Q: What does DFT-r2SCAN give for InAg<sub>3</sub>Cu (space group #2)?
A: The ω<sub>p</sub> is 7.10 eV, the Fermi velocity v<sub>F</sub> (rms) is 11.1 ×10⁵ m/s, the ρ·λ is 11.4 ×10⁻¹⁶ Ω m², the minimum plasma energy ħω_p is 6.74 eV, the largest principal plasma frequency is 7.45 eV and the ρλ product along the best axis is 10.4 ×10⁻¹⁶ Ω m².

Task: estimate the DFT-r2SCAN result for ordered PdSn<sub>0.75</sub>Ge<sub>0.25</sub> (space group #6).
Answer: ω<sub>p</sub> 5.02 eV, Fermi velocity v<sub>F</sub> (rms) 8.41 ×10⁵ m/s, ρ·λ 17.1 ×10⁻¹⁶ Ω m², minimum plasma energy ħω_p 4.57 eV, largest principal plasma frequency 5.28 eV and ρλ product along the best axis 15.0 ×10⁻¹⁶ Ω m²

Q: What does r²SCAN+rVV10 give for Sc5GeBi4 (space group I4/m)?
A: The ω<sub>p</sub> is 3.17 eV, the Fermi velocity v<sub>F</sub> (rms) is 6.70 ×10⁵ m/s, the ρ·λ is 34.3 ×10⁻¹⁶ Ω m², the minimum plasma energy ħω_p is 3.16 eV, the largest principal plasma frequency is 3.18 eV and the ρλ product along the best axis is 34.2 ×10⁻¹⁶ Ω m².

Q: What does DFT-r2SCAN give for Sr5InAl2 (space group I4/mcm)?
A: The ω<sub>p</sub> is 1.71 eV, the Fermi velocity v<sub>F</sub> (rms) is 2.65 ×10⁵ m/s, the ρ·λ is 47.9 ×10⁻¹⁶ Ω m², the minimum plasma energy ħω_p is 1.56 eV, the largest principal plasma frequency is 1.78 eV and the ρλ product along the best axis is 45.6 ×10⁻¹⁶ Ω m².

Task: estimate the DFT-r2SCAN result for HfZrCr4 (space group F222).
Answer: ω<sub>p</sub> 1.67 eV, Fermi velocity v<sub>F</sub> (rms) 2.10 ×10⁵ m/s, ρ·λ 39.7 ×10⁻¹⁶ Ω m², minimum plasma energy ħω_p 1.47 eV, largest principal plasma frequency 2.00 eV and ρλ product along the best axis 28.1 ×10⁻¹⁶ Ω m²

Q: What does DFT-r2SCAN give for PdMoHf<sub>6</sub> (space group #139)?
A: The ω<sub>p</sub> is 3.44 eV, the Fermi velocity v<sub>F</sub> (rms) is 2.74 ×10⁵ m/s, the ρ·λ is 12.7 ×10⁻¹⁶ Ω m², the minimum plasma energy ħω_p is 2.71 eV, the largest principal plasma frequency is 3.75 eV and the ρλ product along the best axis is 11.2 ×10⁻¹⁶ Ω m².

Task: estimate the DFT-r2SCAN result for trigonal LiTbCu₂P₂ (space group P3̄m1).
Answer: ω<sub>p</sub> 2.00 eV, Fermi velocity v<sub>F</sub> (rms) 6.43 ×10⁵ m/s, ρ·λ 81.7 ×10⁻¹⁶ Ω m², minimum plasma energy ħω_p 1.92 eV, largest principal plasma frequency 2.15 eV and ρλ product along the best axis 74.8 ×10⁻¹⁶ Ω m²

Task: estimate the DFT-r2SCAN result for La2Ag4Al5 (space group Immm).
Answer: ω<sub>p</sub> 3.21 eV, Fermi velocity v<sub>F</sub> (rms) 5.65 ×10⁵ m/s, ρ·λ 28.8 ×10⁻¹⁶ Ω m², minimum plasma energy ħω_p 2.58 eV, largest principal plasma frequency 3.59 eV and ρλ product along the best axis 24.4 ×10⁻¹⁶ Ω m²

Q: What does DFT-r2SCAN give for AlAgTi (space group #74)?
A: The ω<sub>p</sub> is 3.75 eV, the Fermi velocity v<sub>F</sub> (rms) is 4.37 ×10⁵ m/s, the ρ·λ is 16.1 ×10⁻¹⁶ Ω m², the minimum plasma energy ħω_p is 3.60 eV, the largest principal plasma frequency is 4.00 eV and the ρλ product along the best axis is 14.1 ×10⁻¹⁶ Ω m².

Task: estimate the DFT-r2SCAN result for In<sub>4</sub>AuAg<sub>15</sub> (space group #123).
Answer: ω<sub>p</sub> 7.44 eV, Fermi velocity v<sub>F</sub> (rms) 11.8 ×10⁵ m/s, ρ·λ 10.9 ×10⁻¹⁶ Ω m², minimum plasma energy ħω_p 7.03 eV, largest principal plasma frequency 7.64 eV and ρλ product along the best axis 10.2 ×10⁻¹⁶ Ω m²

Q: What does DFT-r2SCAN give for CuRhLa<sub>2</sub> (space group #38)?
A: The ω<sub>p</sub> is 4.17 eV, the Fermi velocity v<sub>F</sub> (rms) is 4.84 ×10⁵ m/s, the ρ·λ is 14.1 ×10⁻¹⁶ Ω m², the minimum plasma energy ħω_p is 3.63 eV, the largest principal plasma frequency is 4.56 eV and the ρλ product along the best axis is 11.4 ×10⁻¹⁶ Ω m².

Q: What does DFT-r2SCAN give for Zr<sub>20</sub>Ge<sub>13</sub> (space group #10)?
A: The ω<sub>p</sub> is 2.23 eV, the Fermi velocity v<sub>F</sub> (rms) is 2.84 ×10⁵ m/s, the ρ·λ is 30.6 ×10⁻¹⁶ Ω m², the minimum plasma energy ħω_p is 1.73 eV, the largest principal plasma frequency is 2.96 eV and the ρλ product along the best axis is 19.4 ×10⁻¹⁶ Ω m².

Q: What does DFT-r2SCAN give for Pt<sub>3</sub>Ni<sub>2</sub>Ge (space group #65)?
A: The ω<sub>p</sub> is 3.17 eV, the Fermi velocity v<sub>F</sub> (rms) is 2.84 ×10⁵ m/s, the ρ·λ is 15.6 ×10⁻¹⁶ Ω m², the minimum plasma energy ħω_p is 2.61 eV, the largest principal plasma frequency is 3.44 eV and the ρλ product along the best axis is 13.2 ×10⁻¹⁶ Ω m².

Task: estimate the DFT-r2SCAN result for Pt<sub>2</sub>AgF<sub>11</sub> (space group #140).
Answer: ω<sub>p</sub> 0.43 eV, Fermi velocity v<sub>F</sub> (rms) 0.44 ×10⁵ m/s, ρ·λ 126 ×10⁻¹⁶ Ω m², minimum plasma energy ħω_p 0.40 eV, largest principal plasma frequency 0.49 eV and ρλ product along the best axis 105 ×10⁻¹⁶ Ω m²

Q: What does DFT-r2SCAN give for Ti3Ni4As4 (space group Pm)?
A: The ω<sub>p</sub> is 1.03 eV, the Fermi velocity v<sub>F</sub> (rms) is 1.79 ×10⁵ m/s, the ρ·λ is 87.8 ×10⁻¹⁶ Ω m², the minimum plasma energy ħω_p is 0.85 eV, the largest principal plasma frequency is 1.14 eV and the ρλ product along the best axis is 68.7 ×10⁻¹⁶ Ω m².

Q: What does DFT-r2SCAN give for SmCuPb (space group P63mc)?
A: The ω<sub>p</sub> is 1.83 eV, the Fermi velocity v<sub>F</sub> (rms) is 4.83 ×10⁵ m/s, the ρ·λ is 83.9 ×10⁻¹⁶ Ω m², the minimum plasma energy ħω_p is 1.22 eV, the largest principal plasma frequency is 2.07 eV and the ρλ product along the best axis is 69.5 ×10⁻¹⁶ Ω m².

Q: What does DFT-r2SCAN give for Mn<sub>6</sub>Ge<sub>5</sub> (space group #12)?
A: The ω<sub>p</sub> is 2.23 eV, the Fermi velocity v<sub>F</sub> (rms) is 2.50 ×10⁵ m/s, the ρ·λ is 26.8 ×10⁻¹⁶ Ω m², the minimum plasma energy ħω_p is 1.84 eV, the largest principal plasma frequency is 2.44 eV and the ρλ product along the best axis is 22.8 ×10⁻¹⁶ Ω m².

Task: estimate the DFT-r2SCAN result for GaMn<sub>8</sub>Nb<sub>3</sub> (space group #160).
Answer: ω<sub>p</sub> 1.22 eV, Fermi velocity v<sub>F</sub> (rms) 1.05 ×10⁵ m/s, ρ·λ 37.4 ×10⁻¹⁶ Ω m², minimum plasma energy ħω_p 1.15 eV, largest principal plasma frequency 1.35 eV and ρλ product along the best axis 32.7 ×10⁻¹⁶ Ω m²

Q: What does DFT-r2SCAN give for Fe3Ge (space group Pm-3m)?
A: The ω<sub>p</sub> is 5.43 eV, the Fermi velocity v<sub>F</sub> (rms) is 6.46 ×10⁵ m/s, the ρ·λ is 11.7 ×10⁻¹⁶ Ω m² and the spin polarisation of the current is 85 %.

Q: What does r²SCAN+rVV10 give for PtK<sub>6</sub>As<sub>2</sub> (space group #166)?
A: The ω<sub>p</sub> is 0.25 eV, the Fermi velocity v<sub>F</sub> (rms) is 1.84 ×10⁵ m/s, the minimum plasma energy ħω_p is 0.21 eV and the largest principal plasma frequency is 0.32 eV.

Task: estimate the DFT-r2SCAN result for Nb2CoRu5B2 (space group P4/mbm).
Answer: ω<sub>p</sub> 3.45 eV, Fermi velocity v<sub>F</sub> (rms) 3.45 ×10⁵ m/s, ρ·λ 15.2 ×10⁻¹⁶ Ω m², minimum plasma energy ħω_p 2.38 eV, largest principal plasma frequency 4.94 eV and ρλ product along the best axis 8.00 ×10⁻¹⁶ Ω m²

Task: estimate the DFT-r2SCAN result for InMgNa<sub>2</sub> (space group #216).
Answer: ω<sub>p</sub> 4.97 eV, Fermi velocity v<sub>F</sub> (rms) 7.67 ×10⁵ m/s and ρ·λ 16.0 ×10⁻¹⁶ Ω m²

Task: estimate the DFT-r2SCAN result for In<sub>3</sub>Ag<sub>9</sub>Sr<sub>2</sub> (space group #63).
Answer: ω<sub>p</sub> 3.73 eV, Fermi velocity v<sub>F</sub> (rms) 5.85 ×10⁵ m/s, ρ·λ 22.3 ×10⁻¹⁶ Ω m², minimum plasma energy ħω_p 3.54 eV, largest principal plasma frequency 3.87 eV and ρλ product along the best axis 20.9 ×10⁻¹⁶ Ω m²

Task: estimate the r²SCAN+rVV10 result for TaTi<sub>3</sub>S<sub>8</sub> (space group #166).
Answer: ω<sub>p</sub> 2.64 eV, Fermi velocity v<sub>F</sub> (rms) 3.70 ×10⁵ m/s, ρ·λ 27.8 ×10⁻¹⁶ Ω m², minimum plasma energy ħω_p 1.32 eV, largest principal plasma frequency 3.09 eV and ρλ product along the best axis 20.7 ×10⁻¹⁶ Ω m²

Task: estimate the DFT-r2SCAN result for Ga<sub>12</sub>RhMg<sub>6</sub> (space group #148).
Answer: ω<sub>p</sub> 4.31 eV, Fermi velocity v<sub>F</sub> (rms) 6.36 ×10⁵ m/s, ρ·λ 18.3 ×10⁻¹⁶ Ω m², minimum plasma energy ħω_p 4.24 eV, largest principal plasma frequency 4.46 eV and ρλ product along the best axis 17.1 ×10⁻¹⁶ Ω m²

Task: estimate the DFT-r2SCAN result for RhNiFeNb (space group #47).
Answer: ω<sub>p</sub> 4.11 eV, Fermi velocity v<sub>F</sub> (rms) 4.93 ×10⁵ m/s, ρ·λ 16.2 ×10⁻¹⁶ Ω m², minimum plasma energy ħω_p 4.04 eV, largest principal plasma frequency 4.14 eV and ρλ product along the best axis 15.3 ×10⁻¹⁶ Ω m²

Q: What does DFT-r2SCAN give for Rh<sub>6</sub>Fe<sub>2</sub>B (space group #225)?
A: The ω<sub>p</sub> is 4.98 eV, the Fermi velocity v<sub>F</sub> (rms) is 4.61 ×10⁵ m/s, the ρ·λ is 9.74 ×10⁻¹⁶ Ω m² and the spin polarisation of the current is 27 %.

Task: estimate the DFT-r2SCAN result for Zn<sub>2</sub>Ni<sub>21</sub>B<sub>20</sub> (space group #139).
Answer: ω<sub>p</sub> 1.95 eV, Fermi velocity v<sub>F</sub> (rms) 2.15 ×10⁵ m/s, ρ·λ 30.2 ×10⁻¹⁶ Ω m², minimum plasma energy ħω_p 1.79 eV, largest principal plasma frequency 2.03 eV and ρλ product along the best axis 28.3 ×10⁻¹⁶ Ω m²

Q: What does DFT-r2SCAN give for Ir<sub>2</sub>BaSb<sub>2</sub> (space group #11)?
A: The ω<sub>p</sub> is 3.38 eV, the Fermi velocity v<sub>F</sub> (rms) is 4.51 ×10⁵ m/s, the ρ·λ is 21.3 ×10⁻¹⁶ Ω m², the minimum plasma energy ħω_p is 2.19 eV, the largest principal plasma frequency is 4.31 eV and the ρλ product along the best axis is 13.6 ×10⁻¹⁶ Ω m².

Q: What does DFT-r2SCAN give for AuGeAs<sub>2</sub> (space group #122)?
A: The ω<sub>p</sub> is 3.70 eV, the Fermi velocity v<sub>F</sub> (rms) is 5.75 ×10⁵ m/s and the ρ·λ is 22.2 ×10⁻¹⁶ Ω m².

Task: estimate the DFT-r2SCAN result for Al<sub>3</sub>Zn<sub>5</sub>La<sub>2</sub> (space group #72).
Answer: ω<sub>p</sub> 4.49 eV, Fermi velocity v<sub>F</sub> (rms) 6.81 ×10⁵ m/s, ρ·λ 17.5 ×10⁻¹⁶ Ω m², minimum plasma energy ħω_p 4.38 eV, largest principal plasma frequency 4.55 eV and ρλ product along the best axis 17.4 ×10⁻¹⁶ Ω m²

Task: estimate the DFT-r2SCAN result for Y4RuAg (space group F-43m).
Answer: ω<sub>p</sub> 1.15 eV, Fermi velocity v<sub>F</sub> (rms) 1.02 ×10⁵ m/s and ρ·λ 41.8 ×10⁻¹⁶ Ω m²